Calculated properties

Mg3Si6P8 (P4332), Se substituting for P (SeP), Wyckoff position 24e at (0.11, 0.14, 0.38) / r2SCAN with HSE06 band edges / emission width at 300 K (hole capture at charge -1): 0.46 eV
marcasite FeS2, Cl substituting for S (ClS) / r2SCAN with HSE06 band edges / emission width at 300 K (hole capture at charge 0): 0.23 eV
Ba6SnNb4O18 (R-3m), La substituting for Ba (LaBa), Wyckoff 6c, x = 0, y = 0, z = 0.09 / r2SCAN with HSE06 band edges (remark: further charges may be stable) / emission width at 300 K (hole capture at charge 0): 0.64 eV
Sn(SeO3)2 (P21/c), N substituting for O (NO), Wyckoff position 4e at (0.35, 0.65, 0.58) / r2SCAN with HSE06 band edges / emission width at 300 K (electron capture at charge 0): 0.67 eV
ilmenite-type MgGeO3 (R-3), Mg vacancy / r2SCAN with HSE06 band edges (remark: further charges may be stable) / emission width at 300 K (electron capture at charge -1): 0.75 eV
beta-Ga2O3, Cu substituting for Ga (CuGa), Wyckoff site 4i, x = 0.34, y = 0, z = 0.19 / HSE06 (remark: further charges may be stable) / emission width at 300 K (electron capture at charge 0): 0.65 eV
BaAlNbO5 (C2/c), missing O atom (VO), site (0.2, 0.43, 0.9), multiplicity 8, Wyckoff letter f / r2SCAN with HSE06 band edges (remark: further charges may be stable) / emission width at 300 K (hole capture at charge +1): 0.71 eV
ordered Sn0.25Ge0.75O2 (Immm), Al substituting for Sn (AlSn) / HSE06 (remark: further charges may be stable) / emission width at 300 K (electron capture at charge 0): 0.77 eV
double perovskite La2ZnPtO6, N substituting for O (NO), Wyckoff position 4e at (0.26, 0.7, 0.05) / r2SCAN with HSE06 band edges / emission width at 300 K (electron capture at charge 0): 0.50 eV
Sr2CaBN3 (P4/mmm), Si substituting for B (SiB) / r2SCAN with HSE06 band edges (remark: further charges may be stable) / emission width at 300 K (electron capture at charge 0): 0.52 eV
4H-SiC, Cd substituting for C (CdC), Wyckoff site 2b, x = 1/3, y = 2/3, z = 0.44 / DD-RSH-CAM (remark: further charges may be stable) / emission width at 300 K (electron capture at charge +2): 0.33 eV
ordered W0.5Mo0.5Se2 (Cmm2), Ni substituting for W (NiW) / r2SCAN+rVV10 with HSE06 band edges (remark: further charges may be stable) / emission width at 300 K (electron capture at charge 0): 0.24 eV